Computed values

Mo2Ru3 [P3m1] by PET-OMAD-S (machine-learned potential) → unit cell volume 141.4 Å³, number of formula units Z 2
tetragonal YScNb2Ge2 [P4mm] by GGA-PBEsol → cell volume 117.4 Å³, number of formula units Z 1
rhombohedral SrTiO3 [R-3] by MS-B86bl → volume of the unit cell (hexagonal axes) 409.7 Å³, number of atoms in the cell 30
cubic KB6 [Pm-3m] by LDA → volume of the conventional unit cell 72.03 Å³, number of formula units Z 1, volume per atom 10.29 Å³
ZrNi4Zn [F-43m] by r²SCAN → unit cell volume 302.4 Å³, number of formula units Z 4
monoclinic AlBAs2 [C2/m] by GGA-PBE → volume of the conventional unit cell (Z = 4) 297.2 Å³, volume per atom 18.58 Å³
tetragonal Pb4TeSSe2 [I4/mmm] by MACE-MPA-0 (machine-learned potential) → unit cell volume 495.3 Å³, number of formula units Z 2, volume per atom 30.96 Å³
monoclinic W2NbC2Si [Cm] by r2SCAN+D3(BJ) → volume of the unit cell (12 atoms) 148.4 Å³
hexagonal IrAl3 [P63/mmc] by r²SCAN → volume of the conventional unit cell 122.3 Å³, number of formula units Z 2
tetragonal Ra2SeF2 [I4/mmm] by PET-MAD-S 1.6 (machine-learned potential) → conventional cell volume (Z = 2) 276.9 Å³
tetragonal Ba2ZrTiN4 [P4mm] by PET-MAD-S 1.6 (machine-learned potential) → conventional cell volume 137.1 Å³, number of formula units Z 1
Na2YSbO4 [P2/m] by r2SCAN+D3(BJ) → conventional cell volume 109.9 Å³, number of formula units Z 1
tetragonal Hf3WOs4 [I4/mmm] by r²SCAN → unit cell volume 263.7 Å³, number of formula units Z 2
monoclinic Ag3LaGa2O6 [C2/m] by GGA-PBEsol → cell volume (24 atoms) 331.0 Å³
monoclinic Ba2CaAl2As4 [C2/m] by GGA-PBEsol → unit cell volume (18 atoms) 471.6 Å³
triclinic SiHBr3·H2O [P1] by rev-vdW-DF2 → cell volume V (Z = 1) 149.8 Å³
rhombohedral Cd4SnS4Te [R3m] by PET-OMat-S (machine-learned potential) → volume of the conventional unit cell (hexagonal axes, 30 atoms) 692.4 Å³
monoclinic Li2CuSbS4 [Pc] by r²SCAN → cell volume V 335.7 Å³, number of atoms in the cell 16
tetragonal Co4Nb3V [I4/mmm] by r²SCAN → cell volume V (16 atoms) 212.3 Å³
NaCl-type LaSe by MS2 → cell volume V 223.0 Å³, number of formula units Z 4
1T-SiTe2 by rVV10 → unit cell volume 86.09 Å³, number of formula units Z 1
monoclinic AlIn2B2As5 [Cm] by PET-MAD-S 1.6 (machine-learned potential) → volume of the conventional unit cell 411.3 Å³, number of formula units Z 2
cubic Co2MnO4 [Fd-3m] by r2SCAN+U → unit cell volume (Z = 8) 548.8 Å³, volume per atom 9.800 Å³
Rb8SeSTe2 [P2/m] by MACE-MPA-0+D3(BJ) (machine-learned potential) → volume of the conventional unit cell 542.4 Å³, number of atoms in the cell 12, volume per atom 45.20 Å³
orthorhombic Ta2PtPd [Cmmm] by r2SCAN+rVV10 → conventional cell volume (8 atoms) 128.3 Å³
Ta6MoPd [I4/mmm] by r²SCAN → unit-cell volume (16 atoms) 276.3 Å³
RbPb2Cl5 [P21/c] by vdW-DF2 → unit cell volume 985.9 Å³, number of atoms in the cell 32
antiperovskite Co4N by rVV10 → volume of the unit cell 52.68 Å³, number of formula units Z 1, volume per atom 10.54 Å³
monoclinic Ba2AuI3 [P21/m] by r2SCANh → cell volume V (Z = 2) 477.7 Å³
rhombohedral TaWC2 [R-3m] by GGA-PBEsol → cell volume V (hexagonal axes, 12 atoms) 127.2 Å³, volume per atom 10.60 Å³
tetragonal Hf2CrCd [P4/mmm] by r²SCAN → unit cell volume (4 atoms) 75.29 Å³
tetragonal Fe3Ga2Al [P4/mmm] by BEEF-vdW → unit-cell volume 72.75 Å³, number of formula units Z 1, volume per atom 12.13 Å³